Within DFT (r2SCAN), WFe22B6 (F-43m, no. 216) is found to have a mass density of 8.09 g/cc, an energy above the convex hull of competing phases of 43 meV per atom, a cohesive energy per atom of 5.21 eV/atom and a density of states at the Fermi energy of 0.59 per eV per atom.